monoclinic sodium aluminum molybdate (No. 15); r²SCAN; Na rms displacement from equilibrium along a, ⟨u_a²⟩^(1/2), at 298 K: 0.172 Å; rms displacement of Na along the b axis at 298 K: 0.129 Å; rms displacement of Na along c at 298 K: 0.135 Å; Al rms displacement from equilibrium along a, ⟨u_a²⟩^(1/2), at 298 K: 0.074 Å; rms displacement of Al along the b axis at 298 K: 0.084 Å; rms displacement of Al along c at 298 K: 0.099 Å
tetragonal CuPN₂(100) on hexagonal CdSe(0001)A; r2SCAN+rVV10; work of separation (WoS): 0.796 J m⁻²; minimum atom–atom distance between film and substrate: 2.24 Å; interface dipole potential step ΔV: 0.637 eV
hexagonal Ta₂Sr₄O₉ (No. 176), electrons as charge carriers; r2SCAN with spin–orbit coupling; peak τ-scaled power factor σS²/τ at 600 K: 5.7 ×10¹⁰ W/(m K² s); peak τ-scaled power factor σS²/τ at 900 K: 6.7 ×10¹⁰ W/(m K² s)
rhombohedral Ga₅O₁₂B₃ (No. 167); HSE; volume: 9 Å³/atom
tetragonal VAu₂CuTe₄ (No. 111), temperature: 600, bands: hse06, carriers: holes, doping: 19; r2SCAN's bands fitted to HSE06's (with spin-orbit coupling); band-gap energy of the bands employed, from HSE06 with spin-orbit coupling (SOC): 0.74 eV
monoclinic Cr₂Cs₂O₇ (No. 15); r²SCAN; conduction-band effective mass along a: 16 mₑ; electron effective mass along the c axis: 19 mₑ; electron effective mass me* along the b direction: 21 mₑ
trigonal CoSrO₂ (No. 152); rev-vdW-DF2; electronic DOS in a window of about ±0.4 eV centered on the Fermi energy: 0.638 states/eV per atom; spin polarization ratio near the Fermi energy: -91.76 %; highest spin magnetic moment among all atomic sites: 2.409 Bohr magnetons
KAgPtF6 (P312); r2SCAN+D3(BJ)-ATM (remark: doubtful: it includes the strain energy of another functional's geometry); E_form: -1.9 eV atom⁻¹
K2AgLaBr6 (P21/c); r2SCAN+rVV10; electric field gradient Vzz at K: -0.76 ×10²¹ V/m²; EFG asymmetry (K): 0.46; abs(CQ) for K: 1.11 MHz; highest-frequency K NQR line: 0.574 MHz; electric field gradient Vzz at Ag: 1.40 ×10²¹ V/m²; EFG asymmetry (Ag): 0.74
tetragonal Sn₄Au₃CuSr₂ (No. 115); r²SCAN; ρλ product along the least favorable axis: 22.0 ×10⁻¹⁶ Ω m²
rhombohedral Cd₅S₄Se (No. 160); r2SCAN+rVV10 (remark: doubtful: it includes the strain energy of another functional's geometry); E_form: -0.8 eV atom⁻¹
Sn2ZnO3 (Pmmn); optB86b-vdW (remark: doubtful: it includes the strain energy of another functional's geometry); E_form: -1.3 eV atom⁻¹